DFT results

[r2SCAN with HSE06 band edges] Cu2Al2TeS3 (space group C2), missing S atom (VS), 4c lattice site at (0.25, 0.28, 0.74) in reduced coordinates (remark: further charges may be stable): transition level above valence band (+2/0) = 0.66 eV, transition level below conduction band (+2/0) = 1.72 eV, transition level above valence band (0/-1) = 1.79 eV, transition level below conduction band (0/-1) = 0.59 eV
[r2SCAN+rVV10 with HSE06 band edges] Na14Mg2Te9 (space group P-3), Pr substituting for Na (PrNa), on the 6g position, fractional coordinates 0.02, 0.35, 0.09 (remark: further charges may be stable; 4f levels left out): transition level above valence band (+2/+1) = 2.08 eV, transition level below conduction band (+2/+1) = 0.94 eV, transition level above valence band (+1/0) = 2.85 eV, transition level below conduction band (+1/0) = 0.17 eV
[HSE06] ordered Cd0.5Zn0.5Te (space group I-42d), Sm substituting for Cd (SmCd) (remark: 4f levels left out): transition level above valence band (+1/0) = 1.86 eV, transition level below conduction band (+1/0) = 0.01 eV
[r2SCAN with HSE06 band edges] Y2OS2 (space group P21/c), Y vacancy, site 4e at 0.08 0.14 0.32 (remark: further charges may be stable): transition level above valence band (+3/+1) = 0.47 eV, transition level below conduction band (+3/+1) = 3.11 eV, transition level above valence band (+1/-2) = 0.93 eV, transition level below conduction band (+1/-2) = 2.65 eV, transition level above valence band (-2/-3) = 1.09 eV, transition level below conduction band (-2/-3) = 2.49 eV
[DD-RSH-CAM] La3BeAlS7 (space group P6_3), Li substituting for Be (LiBe): transition level above valence band (+1/-1) = 0.85 eV, transition level below conduction band (+1/-1) = 2.47 eV
[HSE06] beta-RuP4 (space group P-1), interstitial H: transition level above valence band (+1/-1) = 1.18 eV, transition level below conduction band (+1/-1) = 0.74 eV
[HSE06] Na3As (sodium arsenide) (space group P6_3/mmc), Ca substituting for Na (CaNa), crystallographic site 4f, x/a = 1/3, y/b = 2/3, z/c = 0.58 (remark: further charges may be stable): transition level above valence band (+1/0) = 0.74 eV, transition level below conduction band (+1/0) = 0.00 eV
[r2SCAN+rVV10 with HSE06 band edges] K2AgAs3Se6 (space group P2_1/c), Ge substituting for As (GeAs), Wyck. 4e, frac. coords [0.39, 0.17, 0.51]: transition level above valence band (0/-1) = 0.75 eV, transition level below conduction band (0/-1) = 1.38 eV
[r2SCAN with HSE06 band edges] arsenopyrite-type RhP2 (space group P21/c), Ge on P's site, site 4e at 0.34 0.62 0.13: transition level above valence band (0/-1) = 0.01 eV, transition level below conduction band (0/-1) = 0.81 eV
[r2SCAN with HSE06 band edges] Cd2SiAs4 (space group Pnma), Se on As's site, site 4c at 0.1 0.25 0.96 (remark: further charges may be stable): transition level above valence band (+1/0) = 0.76 eV, transition level below conduction band (+1/0) = 0.02 eV
[r2SCAN+rVV10 with HSE06 band edges] wurtz-kesterite Ag2CdSnS4, H at an interstitial site (H_i): transition level above valence band (+1/-1) = 1.29 eV, transition level below conduction band (+1/-1) = 0.29 eV
[r2SCAN+rVV10 with HSE06 band edges] MgIn2SnAs4 (space group I-42m), Zn substituting for In (ZnIn): transition level above valence band (0/-1) = 0.03 eV, transition level below conduction band (0/-1) = 0.89 eV
[r2SCAN+rVV10 with HSE06 band edges] HfSe3 (space group P21/m), Br on Se's site, site 2e at 0.74 0.25 0.45 (remark: further charges may be stable): transition level above valence band (+1/0) = 0.90 eV, transition level below conduction band (+1/0) = 0.04 eV
[HSE06] LiNbCl6 (space group R-3), Cl vacancy (remark: further charges may be stable; The perfect crystal gains by a distortion that a defect or a carrier set off in another calculation, so it is probably unstable at 0 K, and these numbers are for the undistorted form): transition level above valence band (+1/0) = 2.59 eV, transition level below conduction band (+1/0) = 0.54 eV
[r2SCAN with HSE06 band edges] BaMg3TiN4 (space group Cm), Mg antisite on the Ti site (MgTi) (remark: further charges may be stable): transition level above valence band (-1/-2) = 1.05 eV, transition level below conduction band (-1/-2) = 2.27 eV
[HSE06] alpha-magnesium orthogermanate, missing Ge atom (VGe) (remark: further charges may be stable): transition level above valence band (-2/-3) = 3.59 eV, transition level below conduction band (-2/-3) = 1.88 eV, transition level above valence band (-3/-4) = 4.17 eV, transition level below conduction band (-3/-4) = 1.30 eV